Computed values

antifluorite Li<sub>2</sub>Te (space group Fm-3m, no. 225)
functional: DFT-r2SCAN
lattice constant a: 6.531 Å
observed: a = 6.5 Å (fluorite, X-ray diffraction)

CuSc2O3(TeO3) (space group Pbca)
functional: r2SCAN+rVV10
calculated band gap: 1.5 eV

C<sub>9</sub>H<sub>6</sub>N<sub>12</sub>S<sub>4</sub>Zn<sub>4</sub> (space group R3m, no. 160)
functional: DFT-HSE06
electronic permittivity: 3.09
refractive index: 1.76
birefringence: 0.189
reflectance below the gap: 0.076
electronic polarisability: 44.7 Å³ per formula unit

La2Pt3CuGe4 (space group P-4m2)
functional: DFT-r2SCAN
mean Bader basin volume (La): 21.1 Å³
mean Bader basin volume (Pt): 23.2 Å³
mean Bader basin volume (Cu): 14.9 Å³
mean Bader basin volume (Ge): 16.4 Å³

burpalite (Na<sub>2</sub>CaZrSi<sub>2</sub>O<sub>7</sub>F<sub>2</sub>), Si-site vacancy, Wyckoff site 4e at 0.35, 0.62, 0.83, growth conditions giving the lowest defect formation energy
functional: r2SCAN with HSE06 band edges
remark: further charges may be stable
formation energy with Fermi level in mid gap: 5.09 eV

BiRh<sub>3</sub>Te<sub>5</sub> (space group P2/m, no. 10)
functional: DFT-r2SCAN
mean Bader charge (Bi): 0.48 e
mean Bader charge (Rh): -0.26 e
mean Bader charge (Te): 0.06 e

Ca2Ir4ZnGa3 (space group P-4m2)
functional: DFT-HSE06
volume: 18 Å³/atom

Ti<sub>2</sub>MoGe<sub>2</sub> (space group P4/mbm, no. 127)
functional: DFT-r2SCAN
resistivity times mean free path along worst axis: 33.1 ×10⁻¹⁶ Ω m²

PbPa2O6 (space group P-3m1)
functional: DFT-r2SCAN
mean phonon frequency (Pb): 69 cm-1
mean phonon frequency (Pa): 144 cm-1
mean phonon frequency (O): 368 cm-1

Ti<sub>4</sub>C<sub>2</sub>AsSe (space group P-6m2, no. 187)
functional: PET-MAD-S 1.6 (machine-learned potential)
formation energy: -1.2 eV/atom

TaBS (space group R-3m, no. 166)
functional: r2SCAN+rVV10
quadrupole coupling size (B): 0.372 MHz
highest NQR line (B): 0.186 MHz
field gradient Vzz (S): -2.62 ×10²¹ V/m²
field gradient's asymmetry (S): 0.00
quadrupole coupling size (S): 4.40 MHz
highest NQR line (S): 2.20 MHz

RbBe<sub>2</sub>AlF<sub>8</sub> (space group R-3m, no. 166)
functional: DFT-r2SCAN
mean Bader charge (Rb): 0.94 e
mean Bader charge (Be): 1.79 e
mean Bader charge (Al): 2.66 e
mean Bader charge (F): -0.90 e

YZrZn<sub>4</sub> (space group Pmmm, no. 47)
functional: DFT-r2SCAN
field gradient Vzz (Y): -3.07 ×10²¹ V/m²
field gradient's asymmetry (Y): 0.08
field gradient Vzz (Zr): -9.98 ×10²¹ V/m²
field gradient's asymmetry (Zr): 0.01
quadrupole coupling size (Zr): 42.5 MHz
highest NQR line (Zr): 12.7 MHz

Ta<sub>6</sub>MoPt (space group I4/mmm, no. 139)
functional: DFT-r2SCAN
reflectance (450 nm): 55 %
reflectance (550 nm): 58 %
reflectance (633 nm): 60 %
reflectance (650 nm): 60 %

Rb<sub>2</sub>NaCu<sub>2</sub>Br<sub>6</sub> (space group C2/m, no. 12)
functional: r2SCAN+U+rVV10
net magnetic moment: 0.1 μB/atom

LiTcO<sub>4</sub> (space group P-1, no. 2)
functional: DFT-r2SCAN
mean Bader basin volume (Li): 3.2 Å³
mean Bader basin volume (Tc): 11.0 Å³
mean Bader basin volume (O): 17.3 Å³